First-principles data

crystal  symmetry  case  theory  compression modulus [GPa]
AgUS₃  No. 148  -  r2SCAN  58
Tl2Hg3Se4  C2/c  -  r2SCAN+rVV10  27
AlMo₅O₉  No. 147  -  r2SCAN+U  207
Ba₃CoC₄  No. 12  -  r2SCAN  42
ordered Mg₀.₅Cd₀.₅O  No. 59  -  PBEsol  151
SrCuBi  No. 194  -  r2SCAN+rVV10  49
BaMg2ZnSe4  Cmcm  -  r2SCAN+rVV10  54
CaRh₆Sn₆  No. 71  -  r2SCAN  146
Co₂ZnGa₅  No. 84  -  r2SCAN  113
Mg2Y2Rh4SnSi3  P-1  P-1 order with 42% unlike pairs  MACE-MPA-0 (machine-learned potential)  105
Tb₂Sc₂SnSiO  No. 12  -  r2SCAN  93
EuPtSn₂Si  No. 107  -  r2SCAN  83